hexagonal Ti4GeC2P in P-6m2 (under uniaxial strain of -1% in the [11-20] direction) was studied in PBEsol+DMFT, where its largest lasting moment of a d shell in the paramagnet equals 0.084 μB, its largest instantaneous moment of a d shell equals 1.558 μB and its mass enhancement of the quasiparticles equals 1.104.
tetragonal PrOsPO in P4/nmm was studied in r2SCAN, where its shear modulus equals 56.6 GPa, its Young's modulus equals 147 GPa, its Poisson ratio equals 0.30, its density equals 9.14 g/cm³, its hydrostatic bulk modulus equals 118 GPa and its universal anisotropy index equals 1.2.
The vacancy-vacancy pair (V_O–V_O) in rutile SnO2 in P42/mnm was studied in r2SCAN (remark: v_O–v_O(+4) may not be converged), where its lowest energy found relative to the nearest pair (charge +4, 4.12 Å apart) equals 0.86 eV, its lowest energy found relative to the nearest pair (charge +4, 4.13 Å apart) equals 1.10 eV, its lowest energy found relative to the nearest pair (charge +4, 4.71 Å apart) equals 0.09 eV and its lowest energy found relative to the nearest pair (charge +4, 4.76 Å apart) equals -0.04 eV.
orthorhombic RhPt5 in Cmmm was studied in HSE06, where its computed band gap equals 0.00 eV.
Hole-type charge carriers in orthorhombic Ag2HgGeTe2S2 in Fmm2 was studied in HSE06 + spin-orbit coupling, where its highest power factor over relaxation time (300 K) equals 16 ×10¹⁰ W/(m K² s), its highest power factor over relaxation time (600 K) equals 38 ×10¹⁰ W/(m K² s) and its highest power factor over relaxation time (900 K) equals 54 ×10¹⁰ W/(m K² s).
tetragonal LaY2HfO in P4/mmm was studied in SCAN, where its formation energy equals -1.18 eV/atom.
Ag2CuCl6 in P21/c was studied in r2SCAN+U+rVV10, where its net magnetic moment equals 0.11 μB/atom.
Within r2SCAN, monoclinic Ni3In4 in C2/m is found to have a shear modulus of 34 GPa and a Young's modulus of 90 GPa.
tetragonal ZrOTe in P4/nmm (temperature: 900, bands: hse06, doping: 21) was studied in Boltzmann transport in two models of scattering (r2SCAN's bands fitted to HSE06's, with spin-orbit coupling), where its two-signed Seebeck coefficient at 900 K equals -223 μV/K.
MgBeSn2P4 in I-4 (at 600 K) was studied in r2SCAN, where its frequency below which heat is carried (50%) equals 51 cm-1 and its frequency below which heat is carried (90%) equals 107 cm-1.
orthorhombic GaSb in Pbam was studied in HSE06, where its computed band gap equals 0.86 eV. In the lab, GaSb (phase not stated) shows a band gap of 0.7 eV (direct, Γ15v-Γ1c transition).
cubic Ag3TaTe4 in P-43m was studied in r2SCAN+rVV10 and r2SCAN, where its hole Frohlich coupling equals 0.242, its hole polaron binding equals 3.3 meV, its hole polaron mass equals 0.60 m_e and its mean longitudinal polar phonon equals 14 meV.
tetragonal Cs3RbF4 in I4/mmm was studied in r2SCAN, where its nearest neighbours (Rb–F) equals 2.82 Å and its nearest neighbours (Cs–F) equals 2.97 Å.
Cs3Fe2S4 in Pnma was studied in r2SCAN+rVV10, where its formation energy equals -1.16 eV/atom.
trigonal InSbSSe2 in P3m1 was studied in LDA, where its volume equals 23.9 Å³/atom.
rhombohedral Pt2Cu3 in R-3m (biaxial ε_∥ = +2.4%, (0001) plane) was studied in PBEsol, where its density of states within about 0.2 eV of the Fermi level equals 0.402 states/eV per atom, its energy relative to the unstrained cell equals 16.49 meV/atom and its mean in-plane stress, positive in tension equals 7.936 GPa.
orthorhombic Sr2Ca5Sn3N2 in Cmmm was studied in r2SCAN, where its computed band gap with spin-orbit coupling equals 0.00 eV.
monoclinic Sr2CaNpO6 in P21/c was studied in r2SCAN, where its mean electron effective mass equals 14.00 m_e.
Within r2SCAN, the (11-20) face of trigonal Hf2S in P-3m1 (8.5 Å thick layer) is found to have a density of states within about 0.2 eV of the Fermi level of 0.507 states/eV per atom.
monoclinic CdZnTeSe in Cc was studied in r2SCAN+rVV10, where its field gradient Vzz (Te) equals -3.99 ×10²¹ V/m², its field gradient's asymmetry (Te) equals 0.12, its field gradient Vzz (Se) equals 1.99 ×10²¹ V/m² and its field gradient's asymmetry (Se) equals 0.45.
Within r2SCAN, cubic CaPt4Ge12 in Im-3 is found to have a states at the Fermi level of 0.47 per eV per atom.
Within r2SCAN+U, monoclinic YCrW2O8 in P2/c is found to have a volume of 11.7 Å³/atom.
cubic LiCu3 in Pm-3m (under +1.2% shear between [110] and [001]) was studied in PBEsol (remark: doubtful), where its mean Fermi velocity equals 7.469 10⁵ m/s.
orthorhombic La3RhAg in Pnma was studied in r2SCAN, where its volume equals 29.2 Å³/atom.